| formula | space group | theory | shear modulus (VRH average) [GPa] | E_VRH [GPa] | elastic stiffness coefficient c11 [GPa] | elastic stiffness coefficient c12 [GPa] | elastic stiffness coefficient c13 [GPa] |
|---|---|---|---|---|---|---|---|
| ordered BaZr0.5Hf0.5O3 | #123 | DFT (PBEsol) | 103.4 | 257.6 | 339.0 | 83.59 | 83.57 |
| CsRb2ScP2O8 | P-3m1 | DFT (PBEsol) | 34.25 | 87.73 | 155.0 | 46.21 | 43.12 |